compound	symmetry	method	result
Ba3SnN	P4/mmm	r²SCAN	conventional cell volume (5 atoms) 169.9 Å³
GeS2	I-42d	WC	conventional cell volume 280.7 Å³; number of formula units Z 4
Cu2Tl2SiGeSe8	C2	SevenNet-0+D3(BJ) (machine-learned potential)	conventional cell volume 717.2 Å³; number of formula units Z 2
P2OTe2	P4/nmm	MACE-MPA-0 (machine-learned potential)	conventional cell volume (Z = 2) 209.7 Å³
Sc12Ni6In	Im-3	r²SCAN	conventional cell volume (38 atoms) 733.8 Å³
Sc3CoIn2	P4/mmm	MACE-MPA-0 (machine-learned potential)	conventional cell volume (Z = 1) 120.4 Å³
Fe2Pd	P4/mmm	r²SCAN	conventional cell volume 78.84 Å³; number of atoms in the cell 6
HfZrO4	P-3m1	PET-OMat-S+D3(BJ) (machine-learned potential)	conventional cell volume 165.5 Å³; number of atoms in the cell 12; volume per atom 13.79 Å³
CsPbBiF6	Ima2	r²SCAN	conventional cell volume 868.3 Å³; number of formula units Z 4
Be2SiO4	R-3	MACE-MPA-0 (a learned potential that was trained on PBE), at its own relaxed structure and not DFT's	conventional cell volume (hexagonal axes, 126 atoms) 1148 Å³
FeRu3	Pmm2	GGA-PBEsol	conventional cell volume (Z = 1) 50.22 Å³
rhombohedral perovskite KNbO3	-	PET-MAD-S 1.6 (machine-learned potential)	conventional cell volume (hexagonal axes, Z = 3) 196.4 Å³; volume per atom 13.09 Å³
CaIn	Pm-3m	r²SCAN	conventional cell volume (Z = 1) 56.48 Å³
Ba3SiO	Pm-3m	GGA-PBEsol	conventional cell volume (Z = 1) 149.7 Å³
MgRh2Al	Fm-3m	AM05	conventional cell volume (Z = 4) 221.3 Å³
NaMnRhSe3	Cmcm	r²SCAN	conventional cell volume 498.2 Å³; number of atoms in the cell 24; volume per atom 20.76 Å³